DFT results

Calculations on the Cu-Be compound Cu7Be6 [No. 166] (spin-orbit: if heavy) with r²SCAN yield an ω_log of 27.9 meV, a defect-free London length λ_L calculated with r2SCAN, including the spin-orbit correction if any of 48 nm, an intrinsic coherence length ξ_0 (r²SCAN, SOC-corrected where applicable) of 1085 nm and a λ × mean-squared phonon energy from r2SCAN (SOC correction included, if any) of 665 meV².